Y₄IrTe [#62] / r²SCAN / calculated band gap E_g 0.00 eV
Cu(001)/Ta-terminated Ta₂B(001) stack / r2SCAN+rVV10 / work of interfacial separation per unit area 4.30 J/m² / work of adhesion (capped at twice the metal surface energy) 4.04 J/m² / equilibrium contact angle 0 degrees / interfacial separation 2.10 angstrom
CaMg2NpO6 [R3] / r2SCAN+U / formation energy per atom -3.07 eV/atom
KEuP4O12 [P21] / r²SCAN / single-crystal elastic constant C44 28.8 GPa / single-crystal elastic constant C55 51.0 GPa / single-crystal elastic constant C66 40.7 GPa / single-crystal elastic constant C15 -7.8 GPa / single-crystal elastic constant C25 -11.1 GPa / single-crystal elastic constant C35 1.4 GPa
Sc₂Ni₃Sn₂ [#160], neutral Ni vacancy (11-fold site), 28-atom supercell, referenced to the pure elements / MACE-MPA-0 (machine-learned potential) / E_f 0.87 eV
Na2PtSe2 [Cmc21] / r²SCAN / modulus of rigidity 15.1 GPa / modulus of elasticity in tension 39.8 GPa / Poisson's ratio 0.32 / calculated density 5.88 g/cc / hydrostatic bulk modulus 34.7 GPa / universal anisotropy index A^U 2.0
Zn0.25Mg0.75S0.9375Te0.0625/MgS on GaAs(001) / HSE06+SOC / ΔE_c (second layer relative to the first layer) 0.203 eV / ΔE_v (first layer relative to the second layer) 0.934 eV / calculated bandgap of the first layer 3.397 eV / calculated bandgap of the second layer 4.534 eV
Au(111)/CaF₂(111) stack / r2SCAN+rVV10 (remark: this method failed a lab check: a work of adhesion's change between two substrates) / work of interfacial separation per unit area 0.420 J/m² / work of adhesion (capped at twice the metal surface energy) 0.422 J/m² / equilibrium contact angle 131 degrees
BaV2Sb2 [C2/m] / r²SCAN / formation energy per atom -0.48 eV/atom
RbB5O6(OH)4·2H2O [Aea2] / r2SCAN+rVV10 / valence band DOS mass 10 mₑ / N_v at 300 K 8.5e+20 cm⁻³ / energy separation ΔE to the next valence band 0.00 eV
CoAl₂O₄(110)/AlAs(110) interface / r2SCAN+rVV10 / interface separation energy 1.69 J/m² / minimum interfacial distance 1.79 angstrom / potential step due to the interface dipole -0.492 eV
Co₂TiTe₃ [#11] / r2SCAN+rVV10 / magnitude of the Ti spin magnetic moment with spin-orbit coupling 0.21 μ_B
glassy Si₀.₇₈Zr₀.₂₂O₁.₂₄N₀.₅₀₇ / r2SCAN+rVV10 (remark: a learned potential made the glass; this method failed its lab check; its conductivities tend to be low) / Allen-Feldman thermal conductivity at 100 K 0.407 W/(m K) / Allen-Feldman thermal conductivity at 150 K 0.583 W/(m K) / Allen-Feldman thermal conductivity at 200 K 0.712 W/(m K) / Allen-Feldman thermal conductivity at 250 K 0.807 W/(m K) / Allen-Feldman thermal conductivity at 400 K 0.981 W/(m K) / Allen-Feldman thermal conductivity at 500 K 1.04 W/(m K)
Rb₃MoF₇ [#8] / r2SCAN+U / energy offset ΔE to the next same-spin valence band 0.00 eV / magnitude of the VBM offset between spin channels 1.81 eV
In₃Te₂ [#166], 2 GPa / r²SCAN / lattice constant a 4.303 angstrom / c-axis lattice parameter 27.52 angstrom / calculated density 6.769 g/cc / mean nearest-neighbor separation 3.050 angstrom / shortest In–neighbor distance in the first coordination shell 3.029 angstrom / maximum first-shell bond length around indium 3.132 angstrom
In₂TeSe [#8] / HISS+SOC / calculated E_g (direct) 1.763 eV
Ca4Bi2Te [I-42d] / r2SCAN+SOC (remark: The undoped crystal's own electrons and holes change the coefficient by 10 μV/K or more up to 10¹⁸ per cm³ at 900 K, and the second set's often at heavier doping and lower temperature too. Those values hang on the gap, and on giving electrons and holes the same relaxation time. r2SCAN usually makes a gap too narrow. HSE06 gives these bands a gap of 1.19 eV) / intrinsic conductivity per unit relaxation time (σ/τ) at T = 600 K 0.00066 ×10¹⁸ per Ω m s / intrinsic conductivity per unit relaxation time (σ/τ) at T = 900 K 0.029 ×10¹⁸ per Ω m s
Ba2SrSeO6 [Fm-3m], K on Ba's site / r2SCAN with HSE06 band edges (remark: further charges may be stable) / unpaired electron count at charge 0 1 / unpaired electron count at charge -1 0.00
(110)-oriented Sr₃CaMn₂O₈ surface [#99], outermost layer a half-occupied layer of O, subsurface Sr₃CaMn₂O₄ / r2SCAN+U / specific surface energy 1.15 J/m²
BaAm(PO₄)₂ [#15] / r²SCAN / m_e* 5.40 mₑ
BaAuAl [#129] / r²SCAN / main component V_zz of the EFG tensor at Ba 4.19 ×10²¹ V/m² / EFG asymmetry (Ba) 0.00 / Ba NQCC (absolute value) 23.9 MHz / highest zero-field quadrupole resonance frequency of the Ba nuclei 11.9 MHz / main component V_zz of the EFG tensor at Al -0.68 ×10²¹ V/m² / EFG asymmetry (Al) 0.00
La2PdPt3Sn2 [P3m1] / r²SCAN / wavelength of the dip in R(λ) 570 nm / dip reflectance 33 %
(110)-oriented Cu₂GaAlTe₂S₂ surface [#5] / r²SCAN / specific surface energy 0.37 J/m²
(101)-oriented InSe surface [#58] / r2SCAN+rVV10 / surface ionisation energy 5.51 eV